Computed values

Ti2Mn4Zn3C3 (C2/c) by DFT-r2SCAN → mean Bader charge on titanium atoms 1.58 e, mean Bader charge on manganese atoms 0.75 e, mean Bader charge on zinc atoms -0.44 e, mean Bader charge on carbon atoms -1.62 e
NbO2I (Pnma) by r²SCAN+rVV10 and r²SCAN → electron Fröhlich parameter α_e 1.37, stabilisation energy of the electron polaron 75 meV, mean longitudinal optical phonon energy 56 meV
La8P3NTe4 (R-3m) by r²SCAN+rVV10 → La-5d N(E_F) per eV per La atom 0.62, La-4f N(E_F) per eV per La atom 0.077, P-3p N(E_F) per eV per P atom 0.054, N-2p N(E_F) per eV per N atom 0.037, Te-5s N(E_F) per eV per Te atom 0.002, Te-5p N(E_F) per eV per Te atom 0.069
amorphous Sc0.8Sm0.2O0.91N0.39 on 4H-SiC by r²SCAN with hybrid band edges (remark: a learned potential made the glass; 4f levels left out) → valence band offset (hole barrier) 0.572 eV
Ba3Ag2Te4 (C2/m, monoclinic) by r²SCAN+rVV10 shifted to the HSE06 gap → refractive index (589 nm, 20° from c) 2.91, refractive index n_b at 589 nm 2.99, 589 nm refractive index along an indicatrix axis inclined at 14° to a 3.05
Ba2InSbAs (P21/m) by r²SCAN+rVV10 → occupation n_5p per Ba atom 6.0, occupied Ba 5p band centre relative to E_F -13.65 eV, occupation n_5s per In atom 1.3, occupied In 5s band centre relative to E_F -5.41 eV, occupation n_5p per In atom 2.0, occupation n_5s per Sb atom 1.7
Li4Mg4Pt2Au2In3Al (Cmm2, orthorhombic) by DFT-r2SCAN → G 40 GPa, Young's modulus (Y) 103 GPa
Pd15CuIn4 (P4/mmm, tetragonal), neutral vacancy on the In sublattice (V(In)) (site 2 of 2), supercell size: 40 atoms by DFT-r2SCAN → density of states within about 0.4 eV of the Fermi energy 0.833 states/eV per atom
P6_3/mmc BaAgP (0001)/R-3m NaLuS2 (0001) by r²SCAN+rVV10 → separation work 1.26 J/m2, minimum atom–atom distance between film and substrate 2.80 Å, interface dipole potential 0.79 eV
Cs2Sb (Pnma, orthorhombic) by r²SCAN+rVV10 → electron DOS effective mass 0.50 mₑ, conduction band effective density of states N_c at 300 K 8.9e+18 cm⁻³, energy of the next conduction band above the lowest one 0.33 eV, effective mass of a hole (m*_h) 2.4 mₑ, valence band DOS mass 5.2 mₑ, N_v at 300 K 3e+20 cm⁻³
Cs3RbOCl2 (Immm, orthorhombic) by r²SCAN+rVV10 shifted to the HSE06 gap → calculated offset of the absorption onset above the band gap 1.71 eV, energy at which direct absorption first reaches 10 per micrometre 6.14 eV, 589 nm absorption coefficient due to k-conserving transitions 0.083 per μm, theoretical maximum power conversion efficiency of a 0.5 μm thick solar cell from direct absorption 5.4 %
Y3RuCu2 (P4/mmm, tetragonal) by DFT-r2SCAN → minimum over directions of the phonon-limited resistivity ρ at 300 K (r2SCAN, with SOC correction if any) 17.69 micro-ohm cm